When ZnAlAu [P4/nmm] ((3,3) superlattice) is calculated with r²SCAN, the density of states within about 0.4 eV of the Fermi level is 0.323 states/eV per atom.
We ran HSE on the (001) surface of BaIr2Si9 [C2/c] (ending in Si over 2 Si, from the bulk band edges) and found that its surface electron affinity is 3.90 eV.
When NiTi4P6O24 [R-3] is calculated with r2SCAN+U, the rms displacement along one axis at 0 K (Ni) is 0.043 Å, the rms displacement along one axis at 0 K (Ti) is 0.038 Å, the rms displacement along one axis at 0 K (P) is 0.039 Å and the rms displacement along one axis at 0 K (O) is 0.059 Å.
We ran r²SCAN on β-BaB2O4 and found that its electron mass (in the ab plane) is 0.64 m_e and its electron mass (along c) is 0.38 m_e.
When InZnAsTe (01-18) [R3m] (InAs termination above ZnTe, from the bulk band edges) is calculated with r2SCAN+rVV10, the surface electron affinity is 4.43 eV.
When CoNaCs2Cl6 [Immm] is calculated with r2SCAN+U+rVV10, the nearest neighbours (Co–Cl) is 2.37 Å, the nearest neighbours (Na–Cl) is 2.73 Å and the nearest neighbours (Cs–Cl) is 3.60 Å.
When Mg3Pd2Ga9 [Immm] is calculated with r²SCAN, the field gradient Vzz (Pd) is 1.86 ×10²¹ V/m², the field gradient's asymmetry (Pd) is 0.23, the quadrupole coupling size (Pd) is 29.6 MHz and the highest NQR line (Pd) is 8.80 MHz.
We ran r²SCAN on Ru19Dy5P12 [P-62m] and found that its states at the Fermi level per eV per atom of its element (Dy 5d) is 0.35, its states at the Fermi level per eV per atom of its element (Ru 4d) is 0.57 and its states at the Fermi level per eV per atom of its element (P 3p) is 0.12.
When Pb2FeLiO6 (010) [C2/c] (7.9 Å thick film) is calculated with PBEsol+DMFT (remark: not the ground state), the largest lasting moment of a d shell in the paramagnet is 3.882 μB and the largest instantaneous moment of a d shell is 4.006 μB.
We ran r²SCAN on MgSc2La [Immm] and found that its log moment slope with log volume is 3.19 and its hydrostatic bulk modulus is 39.6 GPa.
We ran r2SCAN+rVV10 on F-43m AlSb(100) on P4/nmm BiOI(001) and found that its work of separation is 0.187 J/m², its shortest distance across is 3.63 Å and its interface dipole is 0.253 eV.
When Y5Si3 [P63/mcm] is calculated with r²SCAN (remark: without LO-TO splitting), the highest zone-center phonon is 289 cm⁻¹.